Computed values

ZnCuLaP2 (No. 156); r2SCAN+rVV10; density: 5.73 g/cm³; energy above competing phases: -32 meV/atom; cohesive energy: 4.34 eV/atom
GaCuSi2As4 (No. 121); r²SCAN; density: 4.82 g/cm³; cohesive energy: 3.62 eV/atom
AlInPd5 (No. 123); GGA-PBEsol; resistivity at 300 K of a square wire 8 nm wide: 22.2 μΩ cm
IrU3 (No. 5); r²SCAN; density: 17.89 g/cm³; energy above competing phases: 143 meV/atom; cohesive energy: 6.09 eV/atom; states at Fermi level: 1.70 per eV per atom